First-principles data

Formula	Space group	Method	Remark	Result
AuAl5Si4	Cmcm, No. 63	r2SCAN	-	cell volume 1515 Å³; number of formula units Z 8; volume per atom 18.94 Å³
YZrCo6B4	Pmmm, No. 47	r2SCAN	-	cell volume 125.8 Å³; number of formula units Z 1
MgLaAg2Zn2	P-3m1, No. 164	HSE06	-	cell volume (Z = 1) 128.2 Å³
Hf6Zn4InPb	I4/mmm	HSE06	-	unit cell volume 469.2 Å³; number of atoms in the cell 24
MgZn3Ti2O8	C2/c	PBE0	-	unit cell volume (56 atoms) 600.3 Å³
Ni2SiAs	Pmn21, No. 31	r2SCAN	doubtful: it relaxed to a cell whose proportions differ from the given one's by over 8%	conventional cell volume (8 atoms) 105.0 Å³; volume per atom 13.12 Å³
ZrTiCo2Si2	Imma	SevenNet-0 (machine-learned potential)	-	unit cell volume 342.2 Å³; number of formula units Z 4
FrPdSe2	Cmcm, No. 63	HISS	-	cell volume V 666.4 Å³; number of formula units Z 4
Ti2NbN3	P-3m1, No. 164	PBE	-	volume of the conventional unit cell (6 atoms) 59.93 Å³
Au2SnBi	P3m1	BEEF-vdW	-	volume of the conventional unit cell (Z = 4) 419.9 Å³
CdAs2 (cadmium diarsenide)	P43212, No. 96	r²SCAN+rVV10	-	unit cell volume 281.5 Å³; number of formula units Z 4; volume per atom 23.46 Å³
ZrNbRuC	P-6m2, No. 187	HSE06	-	unit cell volume (8 atoms) 115.0 Å³; volume per atom 14.37 Å³
WAl	Pm-3m	r2SCAN	-	unit-cell volume (2 atoms) 30.22 Å³
P2Te5	Fdd2	r2SCAN	doubtful: it relaxed to a cell whose proportions differ from the given one's by over 8%	unit cell volume (56 atoms) 2424 Å³
HfNb3S8	Cmmm, No. 65	PBEsol	-	unit-cell volume (Z = 2) 487.7 Å³
InBr (indium(I) bromide)	Cmcm, No. 63	r2SCAN	-	unit-cell volume 260.3 Å³; number of atoms in the cell 8
double half-Heusler Ti2Ni2InSb	-	PET-OMat-S (machine-learned potential)	-	volume of the conventional unit cell 420.2 Å³; number of formula units Z 4
SrTe2	C2/c	r2SCAN	-	unit-cell volume 442.9 Å³; number of atoms in the cell 12
orthorhombic ZnSiN2	Pna21	SevenNet-l3i5 (machine-learned potential)	-	volume of the conventional unit cell 169.3 Å³; number of atoms in the cell 16
In3PSb2	I-4m2, No. 119	PET-MAD-S 1.6 (machine-learned potential)	-	volume of the unit cell 379.5 Å³; number of formula units Z 2
HgMg2SeTe2	C222, No. 21	HSE06	-	unit cell volume 338.9 Å³; number of formula units Z 2
B1 indium antimonide	-	r2SCAN	-	unit cell volume 225.7 Å³; number of formula units Z 4
HfZr3Fe4Cu2	P1, No. 1	r²SCAN+rVV10	-	unit cell volume 151.6 Å³; number of formula units Z 1; volume per atom 15.16 Å³
ZnTaNi2	P4/mmm, No. 123	HSE06	-	volume of the conventional unit cell 51.69 Å³; number of formula units Z 1